{"formula": "Y4RuSe3", "sg": "Cmmm", "xc": "r2SCAN", "ratio of absorption cross-section to particle volume for a small sphere suspended in water at wavelengths of 400 to 700 nm [μm²/μm³]": 13, "ratio of absorption cross-section to particle volume for a small sphere suspended in water at wavelengths of 700 to 1350 nm [μm²/μm³]": 9.5}
{"formula": "Ag2AuBi", "sg": "Cmcm", "xc": "r2SCAN", "ratio of absorption cross-section to particle volume for a small sphere suspended in water at wavelengths of 400 to 700 nm [μm²/μm³]": 15, "ratio of absorption cross-section to particle volume for a small sphere suspended in water at wavelengths of 700 to 1350 nm [μm²/μm³]": 3.9}
{"formula": "Mg2Rh5SnSi2", "sg": "P4/mbm", "xc": "r2SCAN", "ratio of absorption cross-section to particle volume for a small sphere suspended in water at wavelengths of 400 to 700 nm [μm²/μm³]": 19, "ratio of absorption cross-section to particle volume for a small sphere suspended in water at wavelengths of 700 to 1350 nm [μm²/μm³]": 5.3}
{"formula": "Mg2PdAu6", "sg": "C2/m", "xc": "r2SCAN", "ratio of absorption cross-section to particle volume for a small sphere suspended in water at wavelengths of 400 to 700 nm [μm²/μm³]": 25, "ratio of absorption cross-section to particle volume for a small sphere suspended in water at wavelengths of 700 to 1350 nm [μm²/μm³]": 3.0}
{"formula": "Hf5Ge2Si2", "sg": "Cmce", "xc": "r2SCAN", "ratio of absorption cross-section to particle volume for a small sphere suspended in water at wavelengths of 400 to 700 nm [μm²/μm³]": 14, "ratio of absorption cross-section to particle volume for a small sphere suspended in water at wavelengths of 700 to 1350 nm [μm²/μm³]": 5.5}
{"formula": "La3CrC3", "sg": "Cmcm", "xc": "r2SCAN", "ratio of absorption cross-section to particle volume for a small sphere suspended in water at wavelengths of 400 to 700 nm [μm²/μm³]": 14, "ratio of absorption cross-section to particle volume for a small sphere suspended in water at wavelengths of 700 to 1350 nm [μm²/μm³]": 6.0}
{"formula": "NbVW", "sg": "P4/nmm", "xc": "r2SCAN", "ratio of absorption cross-section to particle volume for a small sphere suspended in water at wavelengths of 400 to 700 nm [μm²/μm³]": 11, "ratio of absorption cross-section to particle volume for a small sphere suspended in water at wavelengths of 700 to 1350 nm [μm²/μm³]": 4.2}
{"formula": "Ba2Au4In3Sb", "sg": "P-4m2", "xc": "r2SCAN", "ratio of absorption cross-section to particle volume for a small sphere suspended in water at wavelengths of 400 to 700 nm [μm²/μm³]": 23, "ratio of absorption cross-section to particle volume for a small sphere suspended in water at wavelengths of 700 to 1350 nm [μm²/μm³]": 5.0}
{"formula": "Hf6Rh7Ga16", "sg": "Fm-3m", "xc": "r2SCAN", "ratio of absorption cross-section to particle volume for a small sphere suspended in water at wavelengths of 400 to 700 nm [μm²/μm³]": 13, "ratio of absorption cross-section to particle volume for a small sphere suspended in water at wavelengths of 700 to 1350 nm [μm²/μm³]": 6.1}
{"formula": "Ba2CuAl7", "sg": "P-4m2", "xc": "r2SCAN", "ratio of absorption cross-section to particle volume for a small sphere suspended in water at wavelengths of 400 to 700 nm [μm²/μm³]": 12, "ratio of absorption cross-section to particle volume for a small sphere suspended in water at wavelengths of 700 to 1350 nm [μm²/μm³]": 5.5}
{"formula": "CaZn3Al2", "sg": "Cmcm", "xc": "r2SCAN", "ratio of absorption cross-section to particle volume for a small sphere suspended in water at wavelengths of 400 to 700 nm [μm²/μm³]": 8.1, "ratio of absorption cross-section to particle volume for a small sphere suspended in water at wavelengths of 700 to 1350 nm [μm²/μm³]": 2.8}
{"formula": "AsTe", "sg": "Fm-3m", "xc": "r2SCAN+rVV10", "ratio of absorption cross-section to particle volume for a small sphere suspended in water at wavelengths of 400 to 700 nm [μm²/μm³]": 2.6, "ratio of absorption cross-section to particle volume for a small sphere suspended in water at wavelengths of 700 to 1350 nm [μm²/μm³]": 0.37}
{"formula": "Y3Pd7P4", "sg": "C2/m", "xc": "r2SCAN", "ratio of absorption cross-section to particle volume for a small sphere suspended in water at wavelengths of 400 to 700 nm [μm²/μm³]": 14, "ratio of absorption cross-section to particle volume for a small sphere suspended in water at wavelengths of 700 to 1350 nm [μm²/μm³]": 6.8}
{"formula": "MgNiIr2", "sg": "C2/m", "xc": "r2SCAN", "ratio of absorption cross-section to particle volume for a small sphere suspended in water at wavelengths of 400 to 700 nm [μm²/μm³]": 14, "ratio of absorption cross-section to particle volume for a small sphere suspended in water at wavelengths of 700 to 1350 nm [μm²/μm³]": 3.6}
{"formula": "ZrGe3", "sg": "Cmcm", "xc": "r2SCAN", "ratio of absorption cross-section to particle volume for a small sphere suspended in water at wavelengths of 400 to 700 nm [μm²/μm³]": 9.9, "ratio of absorption cross-section to particle volume for a small sphere suspended in water at wavelengths of 700 to 1350 nm [μm²/μm³]": 3.6}
{"formula": "Ag7Ga2", "sg": "P-31m", "xc": "r2SCAN", "ratio of absorption cross-section to particle volume for a small sphere suspended in water at wavelengths of 400 to 700 nm [μm²/μm³]": 16, "ratio of absorption cross-section to particle volume for a small sphere suspended in water at wavelengths of 700 to 1350 nm [μm²/μm³]": 2.1}